Calculated properties

We ran AM05 on ordered Sn0.125Ge0.125Si0.75 [R3m, no. 160] and found that its unit cell volume (hexagonal axes) is 533.8 Å³ and its number of atoms in the cell is 24.
When Cr3Si-type AuV3 is calculated with DFT-PBEsol, the unit-cell volume is 111.1 Å³ and the number of formula units Z is 2.
When the V-Mo-W compound V6Mo3W [Amm2, no. 38] is calculated with PET-OMAD-S (machine-learned potential), the unit cell volume is 277.0 Å³ and the number of formula units Z is 2.
When technetium trioxide [Pm-3m, no. 221] is calculated with DFT-r2SCAN, the conventional cell volume is 51.96 Å³ and the number of atoms in the cell is 4.
When Tl3VO4 [I-42m] is calculated with DFT-r2SCAN, the unit cell volume (Z = 2) is 335.2 Å³.
We ran DFT (LDA) on the indium aluminum sulfide InAlS3 [R32, no. 155] and found that its conventional cell volume (hexagonal axes) is 572.5 Å³ and its number of atoms in the cell is 30.
We ran PBE+D4 on zinc-blende mercury selenide and found that its conventional cell volume (8 atoms) is 236.4 Å³.
We ran DFT-PBE on ferroselite (iron diselenide) and found that its unit-cell volume is 100.3 Å³, its number of atoms in the cell is 6 and its volume per atom is 16.72 Å³.
When KCs2SbBr6 [Fm-3m, no. 225] is calculated with HSEsol, the unit cell volume is 1598 Å³, the number of formula units Z is 4 and the volume per atom is 39.96 Å³.
We ran PET-OMat-S (machine-learned potential) on the indium gallium telluride InGaTe5 [I-4, no. 82] and found that its unit-cell volume (Z = 2) is 500.2 Å³.
When CsRbPtH2 [R3m] is calculated with DFT-r2SCAN, the unit cell volume (hexagonal axes, 15 atoms) is 456.6 Å³.
We ran DFT-r2SCAN on the hafnium tungsten silicide HfWSi [P4/nmm, no. 129] and found that its volume of the conventional unit cell is 100.8 Å³ and its number of formula units Z is 2.
We ran rev-vdW-DF2 on the Au-Al compound AuAl [P-6m2, no. 187] and found that its volume of the conventional unit cell is 37.52 Å³ and its number of formula units Z is 1.
When SrSbSe2F [P4/nmm] is calculated with r2SCAN+D3(BJ), the unit cell volume (Z = 2) is 237.7 Å³.
We ran DFT-HSE06 on RbLiSnCl6 [P312] and found that its conventional cell volume (9 atoms) is 275.8 Å³ and its volume per atom is 30.65 Å³.
We ran DFT-HSE06 on CoNiAs [P4/nmm] and found that its cell volume V (6 atoms) is 71.84 Å³.